DFT results

Task: estimate the DFT (PBEsol) result for In3BiTe4 (I4/mmm).
Answer: cell volume (Z = 2) 488.9 Å³

Q: What does DFT (PBEsol) give for Co2ZrPt2 (I4/mmm)?
A: The cell volume is 153.4 Å³, the number of formula units Z is 2 and the volume per atom is 15.34 Å³.

Task: estimate the r2SCAN+rVV10 result for Tl3LaTm2Se6 (C2/m).
Answer: cell volume 695.8 Å³ and number of atoms in the cell 24

Task: estimate the r2SCAN meta-GGA result for AuSn7Ge16O48 (C2).
Answer: cell volume (Z = 2) 1904 Å³ and volume per atom 13.22 Å³

Task: estimate the r2SCAN meta-GGA result for Cu14ZnB22O33 (Cm).
Answer: cell volume 1492 Å³, number of formula units Z 2 and volume per atom 10.66 Å³

Q: What does SevenNet-l3i5 (machine-learned potential) give for Rh3Pt2 (R-3m)?
A: The cell volume (hexagonal axes, 15 atoms) is 222.7 Å³.

Task: estimate the r2SCAN meta-GGA result for Ca5Ga2As6 (Pbam).
Answer: cell volume (26 atoms) 621.1 Å³

Task: estimate the r2SCAN meta-GGA result for Y2PoO2 (I4/mmm).
Answer: cell volume 198.5 Å³ and number of atoms in the cell 10

Q: What does PBE+U give for CrFeV2O8 (C2/m)?
A: The cell volume is 603.4 Å³ and the number of formula units Z is 4.

Q: What does DFT (PBEsol) give for YCu2Pb (Fm-3m)?
A: The cell volume (16 atoms) is 295.0 Å³.

Q: What does HISS+SOC give for A15 Ta3Pt?
A: The cell volume is 136.6 Å³ and the number of formula units Z is 2.

Q: What does PET-OMat-S (machine-learned potential) give for Sn2SiGeS8 (C2)?
A: The cell volume is 647.9 Å³ and the number of formula units Z is 2.

Task: estimate the r2SCAN+U result for NiP4O11 (P21/c).
Answer: cell volume 832.0 Å³ and number of formula units Z 4

Task: estimate the DFT-LDA result for LiBi8InTe14 (P2/m).
Answer: cell volume 757.0 Å³ and number of atoms in the cell 24

Q: What does r2SCAN+rVV10 give for CsMo30Sb12P24 (Pm)?
A: The cell volume is 1282 Å³ and the number of atoms in the cell is 67.

Q: What does rVV10 give for Th3Si2 (P4/mbm)?
A: The cell volume (10 atoms) is 263.5 Å³ and the volume per atom is 26.35 Å³.

Task: estimate the DFT (PBE) result for BaSrTi2O6 (Amm2).
Answer: cell volume 256.5 Å³ and number of atoms in the cell 20

Task: estimate the r2SCAN meta-GGA result for BaTa2O6 (C2/m).
Answer: cell volume 282.1 Å³, number of formula units Z 2 and volume per atom 15.67 Å³

Q: What does DFT-LDA give for α-GeTe (R3m)?
A: The cell volume (hexagonal axes) is 152.2 Å³ and the number of atoms in the cell is 6.

Q: What does r2SCAN+rVV10 give for La3CuSiSe7 (P63)?
A: The cell volume is 606.2 Å³ and the number of formula units Z is 2.

Q: What does r2SCAN meta-GGA give for BaMg2Si2O7 (C2/c)?
A: The cell volume is 1264 Å³, the number of atoms in the cell is 96 and the volume per atom is 13.17 Å³.

Q: What does MACE-MPA-0 (machine-learned potential) give for Ag2InAlSe4 (Fmm2)?
A: The cell volume is 867.7 Å³ and the number of formula units Z is 4.

Q: What does r2SCAN meta-GGA give for GaZr2MoN5 (P1)?
A: The cell volume (Z = 8) is 884.2 Å³.

Task: estimate the r2SCAN meta-GGA result for Mn5Si2 (P41212).
Answer: cell volume 716.2 Å³ and number of formula units Z 8